Cu3Cr8SnS16 (space group R3m, #160)
functional: r²SCAN
energy above the ground-state hull: 0.0 meV/atom
cohesive energy: 4.12 eV/atom
total density of states (TDOS) at EF: 0.25 per eV per atom
γ_bare: 16.5 mJ/(mol K²)
volumetric mass density: 4.14 g cm⁻³
formation energy per atom including spin-orbit coupling: -0.897 eV/atom

Sr2Pd3Zn2 (space group C2/m, #12)
functional: r²SCAN
energy above the ground-state hull: 90 meV/atom
cohesive energy: 3.23 eV/atom
total density of states (TDOS) at EF: 0.40 per eV per atom
γ_bare: 6.65 mJ/(mol K²)
volumetric mass density: 6.92 g cm⁻³